Compound	Functional	Smallest cross-interface atomic separation [angstrom]	Interfacial dipole [eV]
Ag(110) on top of KNO3(11-20), fit 2	r2SCAN+rVV10	2.47	0.830
P21/c MoO2(10-1) on R-3m GeSb2Te4(0001)	r2SCAN+rVV10	3.14	0.04